Simulation summary

At the CHGNet 0.3.0 (machine-learned potential) level, PtSn4-type Sn4Ir shows a unit cell volume of 480.1 Å³, a number of formula units Z of 4 and a volume per atom of 24.01 Å³.
According to B3PW91, cubic rubidium hexafluorotantalate [Fm-3m] has a unit cell volume of 870.0 Å³ and a number of atoms in the cell of 32.
At the r2SCAN meta-GGA level, Ni2AlZr2N5 [P1] shows a unit cell volume of 877.6 Å³ and a number of atoms in the cell of 80.
At the DFT (PBEsol) level, rhombohedral TaLaBa2Se6 [R-3] shows a unit cell volume (hexagonal axes) of 892.5 Å³ and a number of atoms in the cell of 30.
At the r2SCAN+rVV10 level, trigonal Sc4Ge2As9 [P-3m1] shows a unit cell volume of 308.7 Å³, a number of atoms in the cell of 15 and a volume per atom of 20.58 Å³.
At the PET-OMAD-S (machine-learned potential) level, monoclinic Al4AsP3 [Pm] shows a unit cell volume of 173.3 Å³ and a number of formula units Z of 1.
At the DFT (PBEsol) level, orthorhombic Pt4ScHfMg2Sr2 [C222] shows a unit cell volume (20 atoms) of 439.0 Å³.
At the rVV10 level, MnC2N2SeS [Cm] (remark: not the ground state) shows a unit cell volume (14 atoms) of 261.2 Å³.
At the DFT (PBEsol) level, hexagonal CdTi2 [P63/mmc] shows a unit cell volume of 106.7 Å³ and a number of atoms in the cell of 6.
According to mBEEF, tetragonal IrTi [P4/mmm] has a unit cell volume of 29.03 Å³ and a number of formula units Z of 1.
At the r2SCAN meta-GGA level, trigonal PbSrTeO6 [P312] shows a unit cell volume (Z = 1) of 137.3 Å³ and a volume per atom of 15.26 Å³.
According to DFT-LDA, tetragonal CaNaAsO4 [I-4] has a unit cell volume of 232.4 Å³ and a number of atoms in the cell of 14.
According to MS-B86bl, tetragonal Zn2TiSb [P4/mmm] has a unit cell volume of 68.91 Å³, a number of atoms in the cell of 4 and a volume per atom of 17.23 Å³.
At the DFT (PBE) level, trigonal BaLi2Te2 [P-3m1] shows a unit cell volume of 157.7 Å³ and a number of atoms in the cell of 5.
According to revTPSS, cubic IrHo [Pm-3m] has a unit cell volume of 38.14 Å³, a number of formula units Z of 1 and a volume per atom of 19.07 Å³.
According to PET-MAD-S 1.6 (machine-learned potential), Y4Ga3AlN8 [P-4] has a unit cell volume of 223.9 Å³, a number of formula units Z of 1 and a volume per atom of 13.99 Å³.